formula & symmetry & system & functional & result \\
\hline
PdCo & Pmma & pressurized to 20 GPa & PBEsol+DMFT & Sommerfeld parameter γ 55.50 mJ/(mol K²) \\
GaRuMg2 & P63/mmc & - & PBEsol+DMFT & Sommerfeld parameter γ 4.300 mJ/(mol K²) \\
MoMgN2 & R-3m & same cell size and shape as MgTiN2 & PBEsol+DMFT & Sommerfeld parameter γ 3.608 mJ/(mol K²) \\
CrHfP & Pnma & (001) slab, thickness t = 11.2 Å & PBEsol+DMFT & Sommerfeld parameter γ 12.126 mJ/(mol K²) \\
SnTiSe2 & R-3m & - & DFT (r2SCAN) & ΔE_hull 71 meV per atom; cohesive energy Ec 4.15 eV per atom; density of states at the Fermi level 0.47 per eV per atom; unrenormalised electronic heat capacity coefficient 4.44 mJ/(mol K²); volumetric mass density 5.57 g/cm^3; formation energy E_f calculated with spin–orbit coupling (SOC) -0.899 eV per atom \\
Pt6Pd & C2/m & - & PBEsol+DMFT & Sommerfeld parameter γ 32.690 mJ/(mol K²) \\
Ni2PtSi4 & R-3m & pressurized to 3 GPa & PBEsol+DMFT & Sommerfeld parameter γ 4.431 mJ/(mol K²) \\
Fe3As & Pm-3m & - & PBEsol+DMFT & Sommerfeld parameter γ 177.08 mJ/(mol K²) \\
CuRu2Sc4 & R-3m & - & DFT (r2SCAN) & ΔE_hull 88 meV per atom; cohesive energy Ec 5.06 eV per atom; density of states at the Fermi level 0.68 per eV per atom; unrenormalised electronic heat capacity coefficient 11.27 mJ/(mol K²); volumetric mass density 5.75 g/cm^3 \\
Ag2SmSi2 & I4/mmm & - & DFT (r2SCAN) & ΔE_hull 0.0 meV per atom; density of states at the Fermi level 0.20 per eV per atom; unrenormalised electronic heat capacity coefficient 2.35 mJ/(mol K²); volumetric mass density 7.48 g/cm^3 \\
Sr2PdAuN & P4/mmm & - & DFT (r2SCAN) & ΔE_hull 55 meV per atom; cohesive energy Ec 3.85 eV per atom; density of states at the Fermi level 0.41 per eV per atom; unrenormalised electronic heat capacity coefficient 4.80 mJ/(mol K²); volumetric mass density 7.38 g/cm^3; formation energy E_f calculated with spin–orbit coupling (SOC) -0.659 eV per atom \\
TaTi2P & Cmcm & - & PBEsol+DMFT & Sommerfeld parameter γ 7.048 mJ/(mol K²) \\